crystal & method & remark & result \\
\hline
CoSi(111) [P2$_1$3]/AlN(0001)A [P6$_3$mc] stack & r2SCAN+rVV10 & this method failed a lab check: work of separation & ideal work of separation 4.25 J/m2 \\
Pnna BiTaO4(010) on F-43m ZnS(110) & r2SCAN+rVV10 & - & ideal work of separation 0.523 J/m2; shortest film–substrate distance 1.95 Å; interfacial dipole energy -2.56 eV \\
WS$_2$(0001) [P6$_3$/mmc]/Ba$_2$HfS$_4$(110) [I4/mmm] stack & r2SCAN+rVV10 & - & ideal work of separation 0.21 J/m2; shortest film–substrate distance 3.06 Å; interfacial dipole energy 0.01 eV \\
PbTe(111) [Fm$\bar{3}$m]/ZnS(0001)A [P6$_3$mc] [4H polytype] stack & r2SCAN+rVV10 & - & ideal work of separation 0.35 J/m2; shortest film–substrate distance 2.62 Å; interfacial dipole energy -0.73 eV \\
Mo$_3$Ge(100) [Pm$\bar{3}$n]/ScBO$_3$(10$\bar{1}$4) [R$\bar{3}$c] stack & r2SCAN+rVV10 & this method failed a lab check: work of separation & ideal work of separation 1.00 J/m2 \\
TaB$_2$(0001) [P6/mmm]/CaF$_2$(111) [Fm$\bar{3}$m] stack, fit 3 & r2SCAN+rVV10 & this method failed a lab check: work of separation & ideal work of separation 0.742 J/m2 \\
Sn(100) [I4$_1$/amd]/ZrNi$_3$(10$\bar{1}$1) [P6$_3$/mmc] stack & r2SCAN+rVV10 & - & ideal work of separation 3.35 J/m2; shortest film–substrate distance 2.47 Å; work function difference (Sn minus ZrNi$_3$) -0.501 eV \\
Pnma Ni2Si(101) on Pmmm KAuO2(011) & r2SCAN+rVV10 & this method failed a lab check: work of separation & ideal work of separation 1.99 J/m2 \\
Pm-3m VIr3(110) on Im-3m Nb(110) & r2SCAN+rVV10 & - & ideal work of separation 6.14 J/m2; shortest film–substrate distance 2.58 Å; work function difference (VIr$_3$ minus Nb) 0.04 eV \\
MoO$_2$(100) [P4$_2$/mnm]/GaSb(110) [F$\bar{4}$3m] stack & r2SCAN+rVV10 & this method failed a lab check: work of separation & ideal work of separation 0.80 J/m2 \\
Si$_3$N$_4$(10$\bar{1}$0) [P31c]/KYS$_2$(10$\bar{1}$4) [R$\bar{3}$m] stack & r2SCAN+rVV10 & - & ideal work of separation 1.11 J/m2; shortest film–substrate distance 2.11 Å; interfacial dipole energy 0.93 eV \\
P(010) [Cmce]/MgTiO$_3$(0001) [R$\bar{3}$] stack & r2SCAN+rVV10 & - & ideal work of separation 0.58 J/m2; shortest film–substrate distance 2.85 Å; interfacial dipole energy -0.47 eV \\
ZnGeAs$_2$(101) [I$\bar{4}$2d]/TiO$_2$(110) [P4$_2$/mnm] stack & r2SCAN+rVV10 & - & ideal work of separation 0.427 J/m2; shortest film–substrate distance 2.07 Å; interfacial dipole energy -0.159 eV \\
B-terminated ScB$_2$(11$\bar{2}$1) (aluminium diboride type)–Li(110) interface & r2SCAN+rVV10 & - & ideal work of separation 2.60 J/m2; metal–substrate work of adhesion W$_a$ (not exceeding 2σ_metal) 1.10 J/m2; angle of contact 0 degrees; interface distance d$_{int}$ 1.44 Å \\
TiO2-terminated BaTiO$_3$(001) (cubic perovskite type)–Pd(001) interface & r2SCAN+rVV10 & this method failed a lab check: a work of adhesion's change between two substrates & ideal work of separation 1.58 J/m2; metal–substrate work of adhesion W$_a$ (not exceeding 2σ_metal) 1.58 J/m2; angle of contact 104 degrees \\
Pm-3m SrTl(111) on P-3m1 Er2O2Se(0001) & r2SCAN+rVV10 & this method failed a lab check: work of separation & ideal work of separation 0.801 J/m2 \\
TbAs(100) [Fm$\bar{3}$m]/BaSrTi$_2$O$_6$(110) [I4mm] [perovskite (100)] stack & r2SCAN+rVV10 & this method failed a lab check: work of separation & ideal work of separation 2.07 J/m2 \\
ThTe(100) [Pm$\bar{3}$m]/Y$_3$Al$_5$O$_{12}$(100) [Ia$\bar{3}$d] stack & r2SCAN+rVV10 & this method failed a lab check: work of separation & ideal work of separation 2.30 J/m2 \\
GaP(110) [F$\bar{4}$3m]/InGaN$_2$(100) [Pmc2$_1$] [wurtzite (11-20)] stack & r2SCAN+rVV10 & - & ideal work of separation 1.30 J/m2; shortest film–substrate distance 1.73 Å; interfacial dipole energy 0.518 eV \\
CaZn$_2$P$_2$(0001) [P$\bar{3}$m1]/SrF$_2$(111) [Fm$\bar{3}$m] stack & r2SCAN+rVV10 & - & ideal work of separation 0.898 J/m2; shortest film–substrate distance 2.13 Å; interfacial dipole energy 1.45 eV \\
MoS$_2$(0001) [R3m]/SiO$_2$(101) [P4$_1$2$_1$2] stack & r2SCAN+rVV10 & - & ideal work of separation 0.42 J/m2; shortest film–substrate distance 1.61 Å; interfacial dipole energy -1.88 eV \\
Ti-terminated Ti$_2$AlC(0001) (211 MAX type)–Cr(110) interface & r2SCAN+rVV10 & - & ideal work of separation 4.32 J/m2; metal–substrate work of adhesion W$_a$ (not exceeding 2σ_metal) 4.32 J/m2; interface distance d$_{int}$ 2.42 Å \\
V$_8$N(110) [P4$_2$/mnm]/PdSe$_2$(001) [Pbca] stack & r2SCAN+rVV10 & this method failed a lab check: work of separation & ideal work of separation 3.91 J/m2 \\
MgAu(100) [Pm$\bar{3}$m]/HfZrO$_4$(001) [P$\bar{1}$] [baddeleyite (001)] stack & r2SCAN+rVV10 & this method failed a lab check: work of separation & ideal work of separation 1.34 J/m2 \\